At the DFT-r2SCAN level, MnCoGe [P4/nmm] shows a colour CIELAB (L*) of 79, a colour CIELAB (a*) of 3, a colour CIELAB (b*) of 3 and a colour CIELAB (C*) of 4.
At the r2SCAN+rVV10 shifted to the HSE06 gap level, C19H16O [Cc] shows an onset of direct absorption at 1 per μm of 3.08 eV, a theoretical onset above band gap of 0.00 eV, an onset of direct absorption at 10 per μm of 3.13 eV, a direct absorption at 589 nm of 0.00 per μm and an efficiency of an ideal solar cell 0.5 μm thick by direct absorption of 3.7 %.